First-principles data

Formula & Space group & Method & Remark & Result \\
\hline
fcc Ag & - & PBE & - & unit-cell volume (4 atoms) 70.42 Å³; volume per atom 17.61 Å³ \\
BiAgSeTe & R3m & PET-OMat-S+D3(BJ) (machine-learned potential) & - & cell volume (hexagonal axes, Z = 3) 312.9 Å³ \\
La5YO9 & P31m & r2SCAN+D3(BJ) & - & unit-cell volume (Z = 1) 236.7 Å³ \\
Bi$_2$GaSnTe$_6$ & #156 & r2SCAN+rVV10 & - & unit cell volume 335.5 Å³; number of formula units Z 1; volume per atom 33.55 Å³ \\
Pb$_4$MnSe$_2$Te$_3$ & #107 & r²SCAN & not the ground state & cell volume 621.9 Å³; number of atoms in the cell 20; volume per atom 31.10 Å³ \\
MoMnIrNi & #47 & r²SCAN & doubtful & volume of the unit cell (Z = 1) 52.84 Å³ \\
CaMg$_2$Bi$_2$ & #164 & PBE & - & unit-cell volume 154.0 Å³; number of formula units Z 1; volume per atom 30.80 Å³ \\
BaMgPd$_2$ & #166 & r²SCAN & - & volume of the conventional unit cell (hexagonal axes, Z = 3) 302.1 Å³ \\
rocksalt PbTe & #225 & PBE & - & volume of the conventional unit cell 285.5 Å³; number of formula units Z 4; volume per atom 35.68 Å³ \\
NaLiVNbS6 & R3 & MACE-MPA-0 (machine-learned potential) & - & unit-cell volume (hexagonal axes) 651.1 Å³; number of formula units Z 3 \\
L12 PdCu$_3$ & - & HSE06 & - & unit cell volume (Z = 1) 51.20 Å³ \\
Ta$_3$Cr$_3$BeP$_2$ & #189 & r²SCAN & - & volume of the unit cell (Z = 1) 116.4 Å³ \\
Y$_2$OsNiSi$_4$ & #6 & r²SCAN & - & unit cell volume 136.6 Å³; number of formula units Z 1; volume per atom 17.07 Å³ \\
Nb$_2$Te & #12 & r²SCAN & - & volume of the conventional unit cell (24 atoms) 502.6 Å³ \\
NiRh$_3$Ge$_4$ & #6 & r²SCAN & - & conventional cell volume 118.0 Å³; number of atoms in the cell 8 \\
ordered SiS$_{0.25}$Se$_{1.75}$ & #5 & SevenNet-l3i5 (machine-learned potential) & - & cell volume V (24 atoms) 647.4 Å³ \\
CaLiSeF & #129 & WC & - & unit-cell volume 134.2 Å³; number of atoms in the cell 8 \\
MgP2O6 & C2/c & r²SCAN & - & cell volume V (36 atoms) 405.7 Å³ \\
AgCuAlInS4 & I-4 & HSE03 & - & volume of the conventional unit cell (Z = 2) 341.7 Å³ \\
Li$_3$AlGa$_2$S$_6$ & #8 & LDA & - & unit cell volume (Z = 2) 407.6 Å³ \\
alpha-quartz SiO2 & P3121 & r²SCAN & - & conventional cell volume (Z = 3) 113.7 Å³; volume per atom 12.63 Å³ \\
Ta2Rh5Al & Pbam & r²SCAN & - & cell volume (16 atoms) 232.5 Å³ \\
MgCu2WO6 & R3 & r²SCAN & - & conventional cell volume (hexagonal axes) 317.5 Å³; number of atoms in the cell 30 \\
GaAl$_2$Sb$_3$ & #44 & PBEsol & - & volume of the unit cell 346.8 Å³; number of atoms in the cell 12 \\